First-principles data

Calculations on Al4Fe3 (space group I4/mmm) with DFT-r2SCAN yield a formation energy relative to the convex hull of 55 meV/atom, a cohesive energy per atom of 4.25 eV atom⁻¹, a DOS at EF of 0.38 per eV per atom, a Sommerfeld parameter γ from the bare DOS at EF of 6.23 mJ/(mol K²) and a crystal density of 5.14 g/cm³. With PBEsol+DMFT, we obtain for Sn2Ti5Zn (space group I4/mmm) a Sommerfeld parameter γ of 28.368 mJ/(mol K²). With r²SCAN+rVV10, quasi-harmonic to first order, at constant pressure, with the electrons' part, if any, we obtain for BiRuSe (space group P2_1/c) a Cp(300 K) from r2SCAN of 71.1 J/(mol K). With DFT-r2SCAN, we obtain for O11Zr6 (space group Pmm2) a heat capacity Cv at 50 K of 49 J/(mol K), a heat capacity Cv at 100 K of 134 J/(mol K), a heat capacity Cv at 200 K of 258 J/(mol K), a heat capacity Cv at 298 K of 325 J/(mol K), a heat capacity Cv at 600 K of 394 J/(mol K) and a heat capacity Cv at 1000 K of 413 J/(mol K). Calculations on GePt3Si2Ti3 (space group P-6) with PBEsol+DMFT yield a Sommerfeld parameter γ of 11.538 mJ/(mol K²). With PBEsol+DMFT, we obtain for Hf2RuTa2W (space group P4/mmm) (1:1 superlattice) a Sommerfeld parameter γ of 15.816 mJ/(mol K²). Calculations on Ag3Ni5 (space group Cmmm) with PBEsol+DMFT yield a Sommerfeld parameter γ of 129.84 mJ/(mol K²). With DFT-r2SCAN, we obtain for Ca4GaSn (space group C2/c) a formation energy relative to the convex hull of 58 meV/atom, a cohesive energy per atom of 2.93 eV atom⁻¹, a DOS at EF of 0.39 per eV per atom, a Sommerfeld parameter γ from the bare DOS at EF of 5.52 mJ/(mol K²), a crystal density of 2.91 g/cm³ and a formation energy per atom including spin-orbit coupling of -0.528 eV atom⁻¹. With PBEsol+DMFT, we obtain for As3Sc2Ti (space group I4/mmm) a Sommerfeld parameter γ of 7.152 mJ/(mol K²). With DFT-r2SCAN, we obtain for Bi2Pd4Sb2Zr3 (space group I-42m) a vibrational contribution to the entropy at 50 K of 50 J/(mol K), a vibrational contribution to the entropy at 100 K of 153 J/(mol K), a vibrational contribution to the entropy at 200 K of 311 J/(mol K), a vibrational contribution to the entropy at 298 K of 414 J/(mol K), a vibrational contribution to the entropy at 600 K of 602 J/(mol K) and a vibrational contribution to the entropy at 1000 K of 740 J/(mol K). Calculations on the BFeSr (1 0 0) surface (space group P4/nmm) (thickness t = 5.5 Å) with PBEsol+DMFT yield a Sommerfeld parameter γ of 25.977 mJ/(mol K²). With PBEsol+DMFT, we obtain for RuSiY2 (space group Amm2) a Sommerfeld parameter γ of 5.796 mJ/(mol K²).